Q: What does DFT-r2SCAN give for Gd2Ni2In (Cmmm) (remark: metallic, and in good metals electrons carry most of the heat)?
A: The K/μ is 2.18, the longitudinal sound velocity is 3.85 km s⁻¹, the transverse sound velocity is 2.05 km s⁻¹, the average sound velocity is 2.29 km s⁻¹, the ΘD is 249 K and the glass limit of κ_lat is 0.59 W/(m·K).

Q: What does DFT-r2SCAN give for Sc5Al2Bi (I4/mcm) (remark: metallic, and in good metals electrons carry most of the heat)?
A: The K/μ is 1.57, the longitudinal sound velocity is 5.33 km s⁻¹, the transverse sound velocity is 3.13 km s⁻¹, the average sound velocity is 3.47 km s⁻¹, the ΘD is 366 K and the glass limit of κ_lat is 0.81 W/(m·K).

Q: What does DFT-r2SCAN give for Hf3NiZn2Al3 (P-62m) (remark: metallic, and in good metals electrons carry most of the heat)?
A: The K/μ is 1.47, the longitudinal sound velocity is 5.36 km s⁻¹, the transverse sound velocity is 3.20 km s⁻¹, the average sound velocity is 3.54 km s⁻¹, the ΘD is 416 K and the glass limit of κ_lat is 1.0 W/(m·K).

Q: What does DFT-r2SCAN give for YMg2CBi (P4/mmm) (remark: metallic, and in good metals electrons carry most of the heat)?
A: The K/μ is 1.25, the longitudinal sound velocity is 5.23 km s⁻¹, the transverse sound velocity is 3.26 km s⁻¹, the average sound velocity is 3.59 km s⁻¹, the ΘD is 392 K and the glass limit of κ_lat is 0.88 W/(m·K).

Q: What does DFT-r2SCAN give for La3In4Ga2 (C2/m) (remark: metallic, and in good metals electrons carry most of the heat)?
A: The K/μ is 1.46, the longitudinal sound velocity is 4.07 km s⁻¹, the transverse sound velocity is 2.43 km s⁻¹, the average sound velocity is 2.69 km s⁻¹, the ΘD is 264 K and the glass limit of κ_lat is 0.54 W/(m·K).

Task: estimate the DFT-r2SCAN result for Ni6GeSb (P4/mmm) (remark: metallic, and in good metals electrons carry most of the heat).
Answer: K/μ 2.32, longitudinal sound velocity 5.72 km s⁻¹, transverse sound velocity 2.99 km s⁻¹, average sound velocity 3.35 km s⁻¹, ΘD 438 K and glass limit of κ_lat 1.3 W/(m·K)

Task: estimate the r²SCAN+rVV10 result for K4P3 (Cmcm).
Answer: K/μ 1.57, longitudinal sound velocity 4.42 km s⁻¹, transverse sound velocity 2.59 km s⁻¹, average sound velocity 2.87 km s⁻¹, ΘD 278 K and glass limit of κ_lat 0.56 W/(m·K)

Q: What does r²SCAN+rVV10 give for K2RuONBr5 (Pnma)?
A: The K/μ is 2.34, the longitudinal sound velocity is 2.72 km s⁻¹, the transverse sound velocity is 1.42 km s⁻¹, the average sound velocity is 1.58 km s⁻¹, the ΘD is 158 K and the glass limit of κ_lat is 0.35 W/(m·K).